DFT results

We ran r²SCAN+U on tetragonal F6FeFr2 (I4/mmm, No. 139) and found that its mean Bader charge (Fr) is 0.96 e, its mean Bader charge (Fe) is 2.22 e and its mean Bader charge (F) is -0.69 e.
We ran DFT (r2SCAN) on tetragonal BaCu2GeS4 (I-42m, No. 121) and found that its mean Bader charge (Ba) is 1.49 e, its mean Bader charge (Cu) is 0.51 e, its mean Bader charge (Ge) is 1.40 e and its mean Bader charge (S) is -0.98 e.
We ran r²SCAN+U on orthorhombic CoCu2GdO7Ra2 (Pmmm, No. 47) and found that its mean Bader charge (Ra) is 1.60 e, its mean Bader charge (Gd) is 2.16 e, its mean Bader charge (Cu) is 1.09 e, its mean Bader charge (Co) is 1.33 e and its mean Bader charge (O) is -1.27 e.
We ran r²SCAN+rVV10 on Rb2K2OI2 (I4/mmm) and found that its mean Bader charge (Rb) is 0.79 e, its mean Bader charge (K) is 0.79 e, its mean Bader charge (O) is -1.51 e and its mean Bader charge (I) is -0.82 e.